Computed values

La2InTe in Cmcm / r²SCAN / thermal-conductivity-weighted median phonon mean free path at 300 K from r2SCAN BTE calculations 29.2 nm / τ_4ph⁻¹/τ_tot⁻¹ for heat-carrying modes (r2SCAN-BTE, T = 300 K) 14.7 %
HgSnAs2 in I-42d / r2SCAN+rVV10 / thermal-conductivity-weighted median phonon mean free path at 300 K from r2SCAN BTE calculations 11.4 nm / τ_4ph⁻¹/τ_tot⁻¹ for heat-carrying modes (r2SCAN-BTE, T = 300 K) 38.3 %
Cu2HgSnTe2Se2 in C2 / r2SCAN+rVV10 / thermal-conductivity-weighted median phonon mean free path at 300 K from r2SCAN BTE calculations 57.2 nm / τ_4ph⁻¹/τ_tot⁻¹ for heat-carrying modes (r2SCAN-BTE, T = 300 K) 24.8 %
SrMo5O8 in P21/c / r²SCAN / thermal-conductivity-weighted median phonon mean free path at 300 K from r2SCAN BTE calculations 102.4 nm / Tr(κ_L)/3 of the isotopically pure material at 300 K (BTE, r2SCAN functional) 8.85 W/m-K / τ_4ph⁻¹/τ_tot⁻¹ for heat-carrying modes (r2SCAN-BTE, T = 300 K) 3.6 %
TlUO2(HSeO3)(SeO3) in P21/c / r²SCAN / thermal-conductivity-weighted median phonon mean free path at 300 K from r2SCAN BTE calculations 9.8 nm / τ_4ph⁻¹/τ_tot⁻¹ for heat-carrying modes (r2SCAN-BTE, T = 300 K) 29.9 %
NiPtS2 in P42/m / r²SCAN / thermal-conductivity-weighted median phonon mean free path at 300 K from r2SCAN BTE calculations 171.5 nm / τ_4ph⁻¹/τ_tot⁻¹ for heat-carrying modes (r2SCAN-BTE, T = 300 K) 6.6 %